First-principles data

Ta2Nb4Mn6Ni (R-3m)
functional: DFT (PBE)
net magnetic moment: 0.00 μB per formula unit